Au4Cu3 (space group I4/mmm, tetragonal) by EAM (force field) (remark: doubtful: it relaxed to a cell whose proportions differ from the given one's by over 8%) -> elastic constant C44 62.57 GPa, Poisson's ratio (Hill average) 0.395, longitudinal speed of sound in a polycrystal 3.476 km/s, transverse speed of sound in a polycrystal 1.449 km/s, elastic Debye temperature 198.3 K
Hg3S2Se (space group P63mc) by PBEsol -> elastic constant C44 12.53 GPa, Poisson's ratio (Hill average) 0.379, longitudinal speed of sound in a polycrystal 3.129 km/s, transverse speed of sound in a polycrystal 1.382 km/s, elastic Debye temperature 155.7 K
Ti3MnPt12 (space group Im-3m), on the lattice of MnCr3Pt12 by r2SCAN -> elastic constant C44 148.8 GPa, largest spin moment on one atom 4.301 μB, Poisson's ratio (Hill average) 0.310, longitudinal speed of sound in a polycrystal 4.890 km/s, transverse speed of sound in a polycrystal 2.566 km/s, elastic Debye temperature 347.9 K
CaCu2SiS4 (space group I-42m, tetragonal) by PET-OMAD-S (machine-learned potential) -> elastic constant C44 24.52 GPa, Poisson's ratio (Hill average) 0.387, longitudinal speed of sound in a polycrystal 4.896 km/s, transverse speed of sound in a polycrystal 2.099 km/s, elastic Debye temperature 264.8 K
Ti2VNi3 (space group R-3m, rhombohedral) by PET-OMat-S (machine-learned potential) -> elastic constant C44 54.88 GPa, Poisson's ratio (Hill average) 0.307, longitudinal speed of sound in a polycrystal 6.193 km/s, transverse speed of sound in a polycrystal 3.268 km/s, elastic Debye temperature 460.9 K
PdPtAuZn (space group P4/mmm, tetragonal), 1 + 1 superlattice by PET-MAD-S 1.6 (machine-learned potential) -> elastic constant C44 88.51 GPa, Poisson's ratio (Hill average) 0.334, longitudinal speed of sound in a polycrystal 3.923 km/s, transverse speed of sound in a polycrystal 1.960 km/s, elastic Debye temperature 263.8 K
Ba4SnF10 (space group I4/m, tetragonal) by PET-MAD-S 1.6 (machine-learned potential) -> elastic constant C44 26.26 GPa, Poisson's ratio (Hill average) 0.323, longitudinal speed of sound in a polycrystal 4.454 km/s, transverse speed of sound in a polycrystal 2.276 km/s, elastic Debye temperature 284.4 K
Mn2CoNi9 (space group P4/mmm, tetragonal) by MACE-MPA-0 (machine-learned potential) -> elastic constant C44 128.3 GPa, Poisson's ratio (Hill average) 0.280, longitudinal speed of sound in a polycrystal 6.236 km/s, transverse speed of sound in a polycrystal 3.449 km/s, elastic Debye temperature 509.8 K
Zr5Ti2N7 (space group I4/mmm) by PET-MAD-S 1.6 (machine-learned potential) -> elastic constant C44 103.3 GPa, Poisson's ratio (Hill average) 0.242
CsCu4P3 (space group R-3m, rhombohedral) by MACE-MPA-0 (machine-learned potential) -> elastic constant C44 21.19 GPa, Poisson's ratio (Hill average) 0.299, longitudinal speed of sound in a polycrystal 4.140 km/s, transverse speed of sound in a polycrystal 2.217 km/s, elastic Debye temperature 275.3 K
Ti2MoGe2 (space group P4/mbm, tetragonal) by PET-OMAD-S (machine-learned potential) -> elastic constant C44 108.7 GPa, Poisson's ratio (Hill average) 0.246, longitudinal speed of sound in a polycrystal 6.318 km/s, transverse speed of sound in a polycrystal 3.668 km/s, elastic Debye temperature 489.3 K
SrMg2H6 (space group P4/mmm) by MACE-MPA-0 (machine-learned potential) -> elastic constant C44 21.86 GPa, Poisson's ratio (Hill average) 0.239, longitudinal speed of sound in a polycrystal 6.056 km/s, transverse speed of sound in a polycrystal 3.549 km/s, elastic Debye temperature 497.5 K
TiS (space group I41md, tetragonal) by r2SCAN -> elastic constant C44 102.2 GPa, Poisson's ratio (Hill average) 0.207, longitudinal speed of sound in a polycrystal 8.121 km/s, transverse speed of sound in a polycrystal 4.937 km/s, elastic Debye temperature 660.8 K
Zr5Al2Ge3 (space group R-3m, rhombohedral) by PET-OMat-S (machine-learned potential) -> elastic constant C44 68.32 GPa, Poisson's ratio (Hill average) 0.355, longitudinal speed of sound in a polycrystal 4.792 km/s, transverse speed of sound in a polycrystal 2.270 km/s, elastic Debye temperature 273.7 K
CuSiP2 (space group I-42d, tetragonal) by PET-MAD-S 1.6 (machine-learned potential) -> elastic constant C44 32.20 GPa, Poisson's ratio (Hill average) 0.371, longitudinal speed of sound in a polycrystal 5.954 km/s, transverse speed of sound in a polycrystal 2.694 km/s, elastic Debye temperature 347.2 K
SrTe3 (space group P-421m) by MACE-MPA-0 (machine-learned potential) -> elastic constant C44 9.06 GPa, Poisson's ratio (Hill average) 0.361, longitudinal speed of sound in a polycrystal 2.754 km/s, transverse speed of sound in a polycrystal 1.286 km/s, elastic Debye temperature 132.3 K
Ga2AlPSb2 (space group P3m1, trigonal) by HISS -> elastic constant C44 37.17 GPa, Poisson's ratio (Hill average) 0.242, Vickers hardness (empirical estimate) 6.328 GPa, longitudinal speed of sound in a polycrystal 5.089 km/s, transverse speed of sound in a polycrystal 2.970 km/s, elastic Debye temperature 332.4 K
BaScAl (space group P4/nmm, tetragonal) by SevenNet-l3i5 (machine-learned potential) (remark: doubtful: it relaxed to a cell whose proportions differ from the given one's by over 8%) -> elastic constant C44 13.01 GPa, Poisson's ratio (Hill average) 0.313, longitudinal speed of sound in a polycrystal 3.515 km/s, transverse speed of sound in a polycrystal 1.835 km/s, elastic Debye temperature 189.6 K
CsK2InCl6 (space group R-3, rhombohedral) by BLYP -> elastic constant C44 5.63 GPa, highest zone-centre vibration of the computed cell 236.3 cm⁻¹, energy of mixing from K3InCl6 and Cs3InCl6 in the R-3 structure 6.738 meV/atom, Poisson's ratio (Hill average) 0.299, longitudinal speed of sound in a polycrystal 2.906 km/s, transverse speed of sound in a polycrystal 1.555 km/s
CrRh2 (space group I4/mmm, tetragonal) by MACE-MPA-0 (machine-learned potential) -> elastic constant C44 129.2 GPa, Poisson's ratio (Hill average) 0.259, longitudinal speed of sound in a polycrystal 5.931 km/s, transverse speed of sound in a polycrystal 3.384 km/s, elastic Debye temperature 469.5 K